DFT results

- PbHfO3 (R3m): PBEsol lowest zone-center optical phonon frequency (negative if imaginary) 69.84 cm-1
- K(110) on Mo-terminated Mo₂B(001) (CuAl2 type): r2SCAN+rVV10 work of separation 1.12 J m-2, work of adhesion Wad (at most 2γ_metal) 0.26 J m-2, wetting angle 0 degrees, metal–substrate distance 3.15 angstrom
- t-lanthanum niobate, Nb_La: r2SCAN with HSE06 band edges no. of unpaired electrons for defect charge +2 0.00, no. of unpaired electrons for defect charge +1 1, no. of unpaired electrons for defect charge 0 2, no. of unpaired electrons for defect charge -1 1
- Sr₄InP (P4/mmm): r2SCAN avg. Bader charge (Sr) 1.27 e, avg. Bader charge (In) -2.82 e, avg. Bader charge (P) -2.28 e